DFT results

Q: What does DD-RSH-CAM give for the point defect H$_\text{As}$ in zinc blende gallium(III) arsenide in F-43m, cubic (remark: further charges may be stable)?
A: The charge-state transition level (2+/0) referenced to the VBM is 0.62 eV, the charge-state transition level (2+/0) under the CBM is 0.91 eV, the charge-state transition level (0/2−) referenced to the VBM is 1.19 eV and the charge-state transition level (0/2−) under the CBM is 0.34 eV.

Q: What does hybrid DFT (HSE06) give for I$_{4}$Na$_{2}$Pb in Imma, orthorhombic (46% unlike-species pairs, Imma ordering)?
A: The mass per unit volume is 4.542 g/cm3, the mean distance to the closest neighbouring atom is 3.196 angstrom, the a-axis lattice constant is 9.349 angstrom, the unit cell dimension b is 9.386 angstrom and the unit-cell parameter c is 12.68 angstrom.